First-principles data

* Ga2 P6 Sr5 (Pbam): r2SCAN+rVV10 energy above hull 18 meV/atom, cohesive energy 3.96 eV/atom, density 3.92 g/cm³
* Al1 B2 Rh5 Y2 (P4/mbm): r2SCAN interband ε2 (0.5 eV) 66, interband ε2 (0.75 eV) 33, interband ε2 (1 eV) 23, interband ε2 (1.25 eV) 19, interband ε2 (1.5 eV) 18, interband ε2 (2 eV) 18
* Hg1 S3 Se3 Zn5 (Pm), Cl-on-S substitution (next to 2 Hg and 2 Zn), 1-in-6 replacement: HSE06 calculated widest gap near the Fermi level 1.776 eV, calculated gap between filled and empty levels 0.000 eV
* N7 Sc1 Si4 Sr1 (P6₃mc): r2SCAN quadrupole coupling size (Sc) 1.16 MHz, highest NQR line (Sc) 0.248 MHz